Computed values

We ran r2SCAN+rVV10 with HSE06 band edges on the InI(111) [Cmcm]/BaTiO3(110) [P4mm] heterojunction and found that its barrier height for holes going from the film to the substrate is 2.96 eV and its barrier height for electrons going from the substrate to the film is 1.09 eV.

When ScCr4Al8 (space group I4/mmm) is calculated with r2SCAN meta-GGA, the MFA critical temperature Tc is 2720 K, the paramagnetic Curie–Weiss temperature is -1410 K, the total magnon bandwidth W_mag is 612 meV and the speed of the fastest magnons is 140 km/s.

We ran r2SCAN with HSE06's shift on (SiO2)0.474(ZnO)0.305(TiO2)0.168(Al2O3)0.053 glass (remark: a learned potential made the glass) and found that its theoretical optical band gap (Tauc) is 4.671 eV and its index of refraction (n) for 633 nm light is 1.731.

We ran r2SCAN with HSE06 band edges on an O self-interstitial in Ba4Hf3O10 (space group I4/mmm, no. 139) and found that its ZPL energy for hole capture by the -1 charge state is 2.88 eV and its classical barrier ΔEb for non-radiative hole capture in the -1 charge state is 0.05 eV.

When Sc2CoPd (space group P4/mmm, no. 123) is calculated with r2SCAN meta-GGA, the electronic DOS at the Fermi energy is 0.48 per eV per atom.

When S on Cd's site in Cd4ZnS5 (space group R3m) (site 3a at 0 0 0.2, in the growth that favours it most) is calculated with r2SCAN with HSE06 band edges, the formation energy with the Fermi level at midgap is 2.09 eV.

When MgHg4Se5 (space group I-4m2) is calculated with r2SCAN+rVV10 (remark: may be too low, without LO-TO splitting), the ω_max is 302 cm⁻¹.

We ran r2SCAN meta-GGA on Rb2CeW3O12 (space group R-3m, no. 166) and found that its Vzz at the W nucleus is -23.5 ×10²¹ V/m² and its W-site field-gradient asymmetry parameter is 0.40.

When a Zr-for-Y substitution (6-fold site) in Y3RuO7 (space group C222_1, no. 20) (1 out of 12) is calculated with r2SCAN+D3(BJ)-ATM (remark: not the ground state), the M_tot per cell is 11 μ_B and the maximum local spin moment is 1.702 μ_B.

We ran r2SCAN meta-GGA on the (10-1) surface of Lu6Ge4O17 (space group P2/c) (ending in O (out of LuO3) over O, Ge, Lu, 2 O, LuO2 (out of LuO3) and LuO) and found that its outward shift δz of outer O atoms with respect to mid-slab is -0.62 angstrom.

We ran HSE06 hybrid DFT on a (1 0 0)-oriented Ni2Si surface (space group P4/nmm, no. 129) (film thickness 8.5 Å) and found that its electronic density of states near the Fermi level (within about 0.2 eV) is 0.181 states/eV per atom.

We ran HSE06 hybrid DFT on Ba2CuO3 (space group Immm, no. 71) (remark: without LO-TO splitting) and found that its highest-frequency Γ mode without LO–TO splitting is 464 cm⁻¹.

When Y3NTe3 (space group P2_1/c, no. 14) is calculated with r2SCAN's bands fitted to HSE06's (with spin-orbit coupling), the SOC-included HSE06 gap of the input bands is 1.60 eV.

We ran r2SCAN meta-GGA on La5Mg2Ru3 (space group I213) and found that its Poisson's ratio σ is 0.39, its ρ_calc is 6.81 g/cm³, its bulk modulus (K) is 55.9 GPa and its speed of longitudinal sound waves is 3.27 km/s.

When Fe2OF3 (space group Imma, no. 74) is calculated with r2SCAN+U, the 3d-projected electron count per Fe site in the occupied bands is 5.9, the normalized first moment of the occupied Fe 3d projected density of states about the VBM is -5.34 eV, the 2p-projected electron count per O site in the occupied bands is 5.2, the normalized first moment of the occupied O 2p projected density of states about the VBM is -3.77 eV, the 2p-projected electron count per F site in the occupied bands is 5.7 and the normalized first moment of the occupied F 2p projected density of states about the VBM is -5.87 eV.

We ran Boltzmann equation in r2SCAN on TiGeO4 (space group Cmmm, no. 65) and found that its proportion of the phonon thermal conductivity due to interband tunnelling at room temperature in r2SCAN is 2.54 %, its lattice thermal conductivity anisotropy ratio κ_max/κ_min at room temperature (BTE, r2SCAN) is 2.14, its worst-direction phonon thermal conductivity kph at room temperature (Boltzmann transport, r2SCAN) is 12.87 W/(m·K), its average frequency-normalised phonon broadening at room temperature at the r2SCAN level is 2.3 % and its average κL at room temperature (BTE, r2SCAN) is 19.00 W/(m·K).